Simulation summary

[r2SCAN+rVV10] tetragonal S₂Se₂TaTl₃ (P4̄2₁m): vertical energy gap from the conduction band edge to the next band up = 0.00 eV, minimum energy spacing between the highest and second-highest valence bands near the band edge = 0.00 eV, minimum eigenvalue of the hole effective-mass tensor = 1.09 m_e, effective hole mass mh* along the direction of largest mass = 1.54 m_e, absolute VBM offset between spin channels = 0.00 eV, energy separation to the next band at the valence band maximum = 0.02 eV
[r2SCAN+rVV10] InAlS3 (P61): vertical energy gap from the conduction band edge to the next band up = 0.36 eV, minimum energy spacing between the highest and second-highest valence bands near the band edge = 0.00 eV, minimum eigenvalue of the hole effective-mass tensor = 1.26 m_e, effective hole mass mh* along the direction of largest mass = 6.34 m_e, absolute VBM offset between spin channels = 0.00 eV, energy separation to the next band at the valence band maximum = 0.05 eV